DFT results

Cs2CaMnBr6 (P-3m1) / r2SCAN+U+rVV10 / minimum manganese–bromine bond distance d_min 2.71 Å / minimum calcium–bromine bond distance d_min 2.84 Å / minimum cesium–bromine bond distance d_min 3.82 Å
Ni5Si2 (C2/c) / DFT (r2SCAN) / minimum nickel–silicon bond distance d_min 2.26 Å
La2FeN2 (I4/mmm) / DFT (r2SCAN) / minimum iron–nitrogen bond distance d_min 1.87 Å / minimum lanthanum–nitrogen bond distance d_min 2.47 Å
Mg2ZrRh4Ga (P4/mmm) / DFT (r2SCAN) / minimum magnesium–rhodium bond distance d_min 2.65 Å / minimum rhodium–gallium bond distance d_min 2.65 Å / minimum zirconium–rhodium bond distance d_min 2.73 Å
In12Ga3Sn (Pmmm) / DFT (r2SCAN) / minimum indium–gallium bond distance d_min 3.09 Å / minimum In–In interatomic distance 3.12 Å / minimum indium–tin bond distance d_min 3.28 Å
Mn2ZrGe4O12 (P4/nbm) / r2SCAN+U / minimum germanium–oxygen bond distance d_min 1.73 Å / minimum manganese–oxygen bond distance d_min 2.12 Å / minimum zirconium–oxygen bond distance d_min 2.21 Å
SrZnIn3 (Cmcm) / DFT (r2SCAN) / minimum zinc–indium bond distance d_min 2.62 Å / minimum strontium–indium bond distance d_min 3.49 Å
NZP-type RbZr2(AsO4)3 / DFT (r2SCAN) / minimum arsenic–oxygen bond distance d_min 1.68 Å / minimum zirconium–oxygen bond distance d_min 2.08 Å / minimum rubidium–oxygen bond distance d_min 2.98 Å